* LaGdCu2O2S2 (space group P4mm): r²SCAN m* of holes parallel to the (001) plane 0.88 m_e, hole eff. mass (c direction) 4.2 m_e
* C1 La2 (space group Fd-3m, No. 227): r²SCAN energy above the convex hull 49 meV per atom, cohesion energy 5.33 eV atom⁻¹, theoretical density 5.81 g/cm^3
* Ca1 Pd1 Si3 Sr1 (space group Fmmm, No. 69): r²SCAN plasma energy ħω_p 3.01 eV, rms Fermi velocity ⟨v_F²⟩^(1/2) 4.58 ×10⁵ m/s, resistivity–mean free path product (ρλ) 26.9 ×10⁻¹⁶ Ω m², smallest principal plasma frequency 1.87 eV, ω$_{p}$,max 3.46 eV, figure of merit ρλ along the optimal transport axis 21.5 ×10⁻¹⁶ Ω m²
* Ga2 Ni6 Sm3 (space group Im-3m, No. 229): r²SCAN L* 85, CIELAB a* -2, CIELAB b* 14, metric chroma C*$_{ab}$ 14
* MnNbVO6 (space group Pca21): r2SCAN+U unsigned quadrupole coupling constant (QCC) of Nb 63.4 MHz, highest nuclear quadrupole resonance frequency of niobium 10.5 MHz, main component V$_{zz}$ of the EFG tensor at V 3.82 ×10²¹ V/m², V quadrupolar asymmetry parameter η$_{Q}$ 0.48, unsigned quadrupole coupling constant (QCC) of V 4.80 MHz, highest nuclear quadrupole resonance frequency of vanadium 1.00 MHz
* MgPt2Zn (space group P4/mmm): r²SCAN calculated band gap with SOC 0.00 eV
* Cu1 Ni1 S1 Se1 (space group R3m, No. 160): r²SCAN shear modulus G 17.5 GPa, E-modulus 48.7 GPa, Poisson's ratio 0.39, theoretical density 5.33 g/cm^3, hydrostatic bulk modulus 76.5 GPa, Ranganathan–Ostoja-Starzewski anisotropy index 0.66
* Ga1 Ge1 Y2 (space group P2$_{1}$/m, No. 11): r²SCAN logarithmic volume derivative of the magnetic moment -1.55, hydrostatic bulk modulus 79.5 GPa
* Cd1 Se2 (space group Pnnm, No. 58): r2SCAN+rVV10 magnetization M 0.00 μ_B/atom
* Hf1 Mo2 Se8 (space group P-3m1, No. 164): PBEsol (remark: doubtful: the gap is so narrow that the bands may be inverted) electron effective mass 0.72 m_e
* Mn3(AsO4)2 (space group P21/c), (011) surface, ending in half a plane of O over Mn, half a plane of O and As, from the bulk band edges: r2SCAN+U surface ionization potential 6.42 eV
* Al1 Co1 Zr1 (space group Pnma, No. 62): r²SCAN bare conduction-electron plasma energy E$_{p}$ 3.16 eV, minimum Drude plasma frequency over polarization directions 2.56 eV, lowest volume plasmon energy E$_{p}$ 17.12 eV, −ε′/ε″ (633 nm) 0.04, solar absorptivity of the opaque material 40 %, luminous transmittance T$_{lum}$ for a 10 nm thin film 19 %
* AgTlVF6 (space group F-43m), -4.5% biaxial strain in the (111) plane, other dimensions held: PBEsol spin polarization around the Fermi energy 100 %, maximum site-projected spin moment 0.969 Bohr magnetons, strain energy per atom 27.49 meV per atom, average in-plane stress (σ$_{xx}$ + σ$_{yy}$)/2 (tensile > 0) -5.810 GPa
* MgAu2Ga (space group P63/mmc): r²SCAN L* 85, CIELAB a* -4, CIELAB b* 8, metric chroma C*$_{ab}$ 9
* La15CuO24 (space group I4/m): HSEsol E$_{f}$ -3.38 eV atom⁻¹
* C15 CaPt$_{2}$: r²SCAN V/N 18.6 A^3/atom